compound; space group; method; L* (CIELAB colour); a* value; CIE b*; C*
Al₂Au₃Mg; P4/mmm, No. 123; r2SCAN; 93; -1; 1; 1
In₈Sr₂Zn; P4/mmm, No. 123; r2SCAN; 91; 1; 1; 2
MnMoNbW; F4̄3m, No. 216; r2SCAN; 82; 2; -2; 3
Hf₂ScZr; Imm2, No. 44; r2SCAN; 80; -4; 2; 4
P₃Sc₈SeTe₃; R3̄m, No. 166; r2SCAN; 63; 3; 0.00; 3
Bi₂O₄Pd; I4cm, No. 108; r2SCAN; 55; -1; 3; 3
2H-NbS₂; P6₃/mmc, No. 194; r²SCAN+rVV10; 63; 11; 22; 24